DFT results

Ru(0001) on YTaO4(−111) (M′-fergusonite structure)
functional: r2SCAN+rVV10
equilibrium interfacial distance d<sub>0</sub>: 1.85 Å

Ir(111) deposited on Ca-terminated CaSnO<sub>3</sub>(010) (orthorhombic perovskite structure)
functional: r2SCAN+rVV10
equilibrium interfacial distance d<sub>0</sub>: 2.35 Å

W(110) deposited on ScN(001) (rock salt structure)
functional: r2SCAN+rVV10
equilibrium interfacial distance d<sub>0</sub>: 2.28 Å

Sn(100) deposited on HfO<sub>2</sub>(−111) (baddeleyite structure)
functional: r2SCAN+rVV10
equilibrium interfacial distance d<sub>0</sub>: 2.31 Å